Simulation summary

3C-SiC, B incorporated on the Si sublattice (B<sub>Si</sub>)
functional: HSE06
remark: shallow levels aren't counted
max. stable charge state: 0 e
lowest stable net charge: -1 e

AgSeF6 [Fm-3m], on the lattice of AgTeF6
functional: HSE06
lowest ω<sub>opt</sub>(Γ) (< 0 if imaginary): 58.44 1/cm

rhombohedral MgAu<sub>6</sub>Zn<sub>8</sub> [R-3]
functional: r2SCAN
E<sub>form</sub>: -0.3 eV atom⁻¹

Sr2Rh3AuSn4 [P-4m2]
functional: r2SCAN
real part of the dielectric function at 633 nm: -6.3
ε″(633 nm): 12